Simulation summary

At the r²SCAN+rVV10 level, Cs3TlBr4 (space group P2/c) shows a distance to the convex hull of 50 meV atom⁻¹, a cohesive energy of 3.06 eV atom⁻¹, a density of 4.34 g/cm³ and a formation energy per atom including spin-orbit coupling of -1.710 eV atom⁻¹.

According to r2SCAN, BiGa2SbO8 (space group Cmmm, #65) has a distance to the convex hull of 60 meV atom⁻¹, a cohesive energy of 4.34 eV atom⁻¹, a density of 7.37 g/cm³ and a formation energy per atom including spin-orbit coupling of -1.527 eV atom⁻¹.

At the r²SCAN+rVV10 level, C6H6N2O2 (space group P2_1/c, #14) shows a distance to the convex hull of 198 meV atom⁻¹, a cohesive energy of 5.03 eV atom⁻¹ and a density of 1.61 g/cm³.

According to r2SCAN, Li4CrVTe2O12 (space group P1, #1) has a distance to the convex hull of 56 meV atom⁻¹, a cohesive energy of 4.54 eV atom⁻¹, a density of 4.96 g/cm³ and a formation energy per atom including spin-orbit coupling of -1.875 eV atom⁻¹.

At the r²SCAN+U+rVV10 level, Cu4Ge3SiO12 (space group Pmm2) shows a distance to the convex hull of 46 meV atom⁻¹ and a density of 4.98 g/cm³.

At the r²SCAN+rVV10 level, KIrCl6 (space group C2/c, #15) shows a distance to the convex hull of 23 meV atom⁻¹, a cohesive energy of 3.09 eV atom⁻¹, a density of 3.57 g/cm³ and a formation energy per atom including spin-orbit coupling of -1.062 eV atom⁻¹.

At the r2SCAN level, Li5AlS4 (space group Pmmn, #59) shows a distance to the convex hull of 0.0 meV atom⁻¹, a cohesive energy of 3.83 eV atom⁻¹ and a density of 1.76 g/cm³.

According to r²SCAN+U, MgThNpO6 (space group P-31c, #163) has a distance to the convex hull of 67 meV atom⁻¹ and a density of 7.74 g/cm³.